{"formula": "Sc2NiAl8", "sg": "P4/mmm", "xc": "r²SCAN", "Drude plasma frequency [eV]": 4.83, "Fermi velocity vF (rms) [×10⁵ m/s]": 7.21, "resistivity–mean free path product (ρλ) [×10⁻¹⁶ Ω m²]": 15.9, "smallest intraband plasma frequency [eV]": 3.03, "maximum Drude plasma frequency [eV]": 5.52, "product of bulk resistivity and mean free path (ρ0λ) along the optimal axis [×10⁻¹⁶ Ω m²]": 12.6}
{"formula": "SiAs4O12", "sg": "P21/c", "xc": "r²SCAN", "formation energy [eV/atom]": -1.39}
{"formula": "GaHf5S8", "sg": "C2/m", "xc": "r²SCAN", "optical dielectric constant (real part, 633 nm)": 1.7, "imaginary part of the dielectric constant at a wavelength of 633 nm": 4.4}
{"formula": "MoPtNi2", "sg": "Pmm2", "xc": "r²SCAN", "remark": "doubtful: the k-mesh, or the interpolation on it, may be too coarse", "EPC constant λ": 0.395, "mean free path le of conduction electrons at 300 K [nm]": 6.301}